Calculated properties

compound; symmetry; theory; result
Zr2PtPd3Si4; P-4m2; r2SCAN; "unit-cell volume 160.2 Å³; number of atoms in the cell 10"
Y3ScHfZrO10; Cm; PBE; "unit-cell volume 488.3 Å³; number of formula units Z 2"